Computed values

Calculations on ScZr2Pd (I4/mmm) with r2SCAN yield a ħω_p of 3.53 eV, an rms Fermi velocity ⟨v_F²⟩^(1/2) of 3.03 ×10⁵ m/s, an interconnect figure of merit ρλ of 13.1 ×10⁻¹⁶ Ω m², a minimum plasma energy ħω_p of 2.67 eV, a maximum plasma frequency of 3.89 eV and a best-axis ρλ of 11.0 ×10⁻¹⁶ Ω m².

With r2SCAN, we obtain for Mg2Pt2Zn3 (C2/m) a ħω_p of 6.65 eV, an rms Fermi velocity ⟨v_F²⟩^(1/2) of 8.97 ×10⁵ m/s, an interconnect figure of merit ρλ of 10.5 ×10⁻¹⁶ Ω m², a minimum plasma energy ħω_p of 5.63 eV, a maximum plasma frequency of 7.15 eV and a best-axis ρλ of 9.38 ×10⁻¹⁶ Ω m².

With r2SCAN, we obtain for Mg5Ni6Sn (Cmmm) a ħω_p of 5.02 eV, an rms Fermi velocity ⟨v_F²⟩^(1/2) of 4.81 ×10⁵ m/s, an interconnect figure of merit ρλ of 11.6 ×10⁻¹⁶ Ω m², a minimum plasma energy ħω_p of 4.90 eV, a maximum plasma frequency of 5.11 eV and a best-axis ρλ of 11.0 ×10⁻¹⁶ Ω m².

Calculations on La6Pt2C (P21/c) with r2SCAN yield a ħω_p of 1.74 eV, an rms Fermi velocity ⟨v_F²⟩^(1/2) of 1.86 ×10⁵ m/s, an interconnect figure of merit ρλ of 32.9 ×10⁻¹⁶ Ω m², a minimum plasma energy ħω_p of 1.66 eV, a maximum plasma frequency of 1.85 eV and a best-axis ρλ of 29.8 ×10⁻¹⁶ Ω m².